According to r²SCAN+rVV10, rhombohedral Rb6AgCl8 in No. 148 has a magnetisation of 0.025 T and a spin polarisation at Fermi level of -100 %.